Calculated properties

formula  symmetry  functional  result
Ba3Sr3Ag2Au  P-62m, no. 189  DFT (r2SCAN)  unit cell volume (Z = 1) 353.0 Å³; volume per atom 39.22 Å³
CdSe  R3m, no. 160  SCAN+rVV10  volume of the unit cell (hexagonal axes, 18 atoms) 511.2 Å³
Y2ScAlO6  R-3  r²SCAN+rVV10  volume of the unit cell (hexagonal axes, 30 atoms) 336.3 Å³; volume per atom 11.21 Å³
TiFeCo2P2  I-42d  DFT (r2SCAN)  unit cell volume 312.2 Å³; number of atoms in the cell 24
RbDySe2  R-3m, no. 166  r²SCAN+rVV10  unit-cell volume (hexagonal axes) 359.6 Å³; number of atoms in the cell 12
HfMoN2  C2/m, no. 12  DFT (PBEsol)  unit-cell volume 167.8 Å³; number of formula units Z 4
Tl3La2PmS6  C2/m, no. 12  r²SCAN+rVV10  unit-cell volume 679.0 Å³; number of atoms in the cell 24
gamma-CuI  F-43m, no. 216  HSE06+D3  unit cell volume 212.1 Å³; number of formula units Z 4; volume per atom 26.51 Å³